Computed values

Within PBEsol, Al2HfPd (P4/mmm) (cell parameters taken from HfPdGa2) is found to have an in-plane ρλ product of 11.88 10⁻¹⁶ Ω m² and a ρλ along the c-axis of 11.86 10⁻¹⁶ Ω m².
Within PBEsol, InRh3 (I4/mmm) is found to have an in-plane ρλ product of 21.41 10⁻¹⁶ Ω m² and a ρλ along the c-axis of 22.40 10⁻¹⁶ Ω m².
Pd3Ta (I4/mmm) (cell parameters taken from TaNi3) was studied in r2SCAN, where its in-plane ρλ product equals 12.11 10⁻¹⁶ Ω m² and its ρλ along the c-axis equals 15.33 10⁻¹⁶ Ω m².
Within PBEsol, BaRh2AsP (I4mm) is found to have an in-plane ρλ product of 13.82 10⁻¹⁶ Ω m², a ρλ along the c-axis of 15.80 10⁻¹⁶ Ω m², a ν_VRH of 0.272, a speed of sound (longitudinal, polycrystalline) of 4.552 km/s, a polycrystalline transverse sound velocity of 2.547 km/s and a Debye characteristic temperature from elastic data of 311.6 K.
Within r2SCAN, AlGaNiPd (P4mm) is found to have an in-plane ρλ product of 7.950 10⁻¹⁶ Ω m² and a ρλ along the c-axis of 8.687 10⁻¹⁶ Ω m².
TiPt3 (I4/mmm) was studied in r2SCAN, where its in-plane ρλ product equals 16.73 10⁻¹⁶ Ω m² and its ρλ along the c-axis equals 11.83 10⁻¹⁶ Ω m².
MgTa2Zr (P4mm) (cell parameters taken from MgHf2Zr) was studied in r2SCAN, where its in-plane ρλ product equals 10.40 10⁻¹⁶ Ω m² and its ρλ along the c-axis equals 34.85 10⁻¹⁶ Ω m².
Pd (palladium) (Fm-3m) ([111] axis strained uniaxially by +1.6%) was studied in rSCAN, where its in-plane ρλ product equals 4.166 10⁻¹⁶ Ω m², its ρλ along the c-axis equals 5.058 10⁻¹⁶ Ω m², its E(ε) − E(0) equals 1.939 meV atom⁻¹ and its uniaxial tensile stress (negative in compression) equals 2.719 GPa.
Within r2SCAN, WMoPt2 (I4/mmm) is found to have an in-plane ρλ product of 9.517 10⁻¹⁶ Ω m² and a ρλ along the c-axis of 9.577 10⁻¹⁶ Ω m².